Calculated properties

According to DFT-r2SCAN, rhombohedral In6MoO12 (space group #148) has a valence-band Fröhlich constant of 8.56 and an effective LO phonon energy ħω_LO of 57 meV. According to DFT-r2SCAN, cubic lithium zinc antimonide has a valence-band Fröhlich constant of 0.303, a h⁺ polaron binding energy of 8.6 meV, a m_pol (holes) of 0.29 m₀ and an effective LO phonon energy ħω_LO of 28 meV.